| crystal | space group | theory | remark | result |
|---|---|---|---|---|
| NbAu5 | #65 | PET-OMat-S (machine-learned potential) | - | unit cell volume (Z = 2) 216.5 Å³; volume per atom 18.04 Å³ |
| Na(ClO4)He4 | #216 | PBE0 | - | unit cell volume (Z = 4) 683.2 Å³ |
| Ru4Ge3C | #146 | optB88-vdW | - | cell volume V (hexagonal axes) 339.6 Å³; number of formula units Z 3; volume per atom 14.15 Å³ |
| ZnSnF4 | Pnna | r²SCAN+rVV10 | - | unit cell volume 324.7 Å³; number of formula units Z 4 |
| NaCdAs | #62 | GGA-PBE | - | unit cell volume (Z = 4) 281.3 Å³ |
| TaGeSi | #43 | HSE03 | - | unit cell volume (24 atoms) 369.7 Å³ |
| WPb2 | #180 | EAM (force field) | doubtful: it relaxed to a cell whose proportions differ from the given one's by over 8% | cell volume (9 atoms) 233.5 Å³; volume per atom 25.94 Å³ |
| Na2BeSnS4 | Pc | r²SCAN | - | cell volume (Z = 2) 365.1 Å³ |
| ZrWN | P4/nmm | GGA-PBEsol | - | cell volume V 85.01 Å³; number of formula units Z 2 |
| ordered Sn0.25Si0.75C | #215 | r²SCAN | - | unit-cell volume 92.70 Å³; number of atoms in the cell 8 |
| CsLiI2 | #71 | PET-OMat-S (machine-learned potential) | - | cell volume V 708.6 Å³; number of formula units Z 4; volume per atom 44.29 Å³ |
| ScTaC | Pmmn | r²SCAN+rVV10 | - | cell volume 91.80 Å³; number of atoms in the cell 6; volume per atom 15.30 Å³ |